With r²SCAN+rVV10, we obtain for TaWSe3Te in No. 156 a unit cell volume of 136.8 Å³ and a number of formula units Z of 1.
With PBE, we obtain for calcite-type GaBO3 a unit cell volume (hexagonal axes) of 267.9 Å³ and a number of atoms in the cell of 30.
With r²SCAN, we obtain for KRu2As2 in No. 139 a unit cell volume of 215.7 Å³, a number of formula units Z of 2 and a volume per atom of 21.57 Å³.
With r²SCAN+rVV10, we obtain for CaY2Te4 in Fd-3m a unit cell volume of 2126 Å³ and a number of formula units Z of 8.
With r²SCAN, we obtain for Ca3MgCdAl in I4/mmm a unit cell volume of 671.6 Å³ and a number of formula units Z of 4.
Calculations on Hg3Pt2Ir3Te6 in No. 63 with r²SCAN yield a unit cell volume (56 atoms) of 1345 Å³.
Calculations on Li2TaO3 in No. 26 with r²SCAN yield a unit cell volume (48 atoms) of 448.8 Å³ and a volume per atom of 9.350 Å³.
Calculations on CF2 in No. 62 with r²SCAN+rVV10 yield a unit cell volume of 122.3 Å³, a number of formula units Z of 4 and a volume per atom of 10.19 Å³.
Calculations on Cs2BaPbI6 in P4/mmm with MACE-MPA-0+D3(BJ) (machine-learned potential) yield a unit cell volume of 550.2 Å³, a number of formula units Z of 1 and a volume per atom of 55.02 Å³.
With PBEsol, we obtain for WCo2 in No. 139 a unit cell volume (Z = 2) of 71.68 Å³.
With PBE, we obtain for Al8P2As3Sb3 in P3m1 a unit cell volume of 403.3 Å³ and a number of atoms in the cell of 16.
Calculations on La4Y2O9 in C2/m with r²SCAN yield a unit cell volume (Z = 2) of 477.9 Å³ and a volume per atom of 15.93 Å³.
With r²SCANh, we obtain for monoclinic Sm2O3 a unit cell volume (Z = 6) of 446.7 Å³.
Calculations on InSn7 in No. 121 with AM05 yield a unit cell volume of 428.2 Å³ and a number of formula units Z of 2.
With PBEsol, we obtain for Hf3NbO8 in No. 38 a unit cell volume of 256.3 Å³ and a number of atoms in the cell of 24.
With PET-OMAD-S (machine-learned potential), we obtain for BaCd2P2 in No. 164 a unit cell volume of 123.8 Å³ and a number of atoms in the cell of 5.
With r²SCAN, we obtain for V3IrC in Pm-3m a unit cell volume (5 atoms) of 60.90 Å³.
With HSE06, we obtain for Ba4Ge2SeS7 in No. 1 a unit cell volume of 401.2 Å³ and a number of formula units Z of 1.
With r²SCAN, we obtain for Na4Cd3MoO8 in No. 166 a unit cell volume (hexagonal axes, Z = 3) of 604.3 Å³.
With PBEsol, we obtain for CuTaS3 in No. 62 a unit cell volume (Z = 4) of 380.0 Å³ and a volume per atom of 19.00 Å³.
With PET-OMAD-S (machine-learned potential), we obtain for NbPtAl2 in No. 123 a unit cell volume of 61.21 Å³ and a number of atoms in the cell of 4.
Calculations on V2Pd5 in No. 15 with SevenNet-0 (machine-learned potential) yield a unit cell volume (Z = 4) of 411.7 Å³.
Calculations on RhIn2 in Fm-3m with LAK yield a unit cell volume of 270.0 Å³, a number of atoms in the cell of 12 and a volume per atom of 22.50 Å³.
With r²SCAN, we obtain for KZn2Ga in No. 216 a unit cell volume (Z = 4) of 338.3 Å³.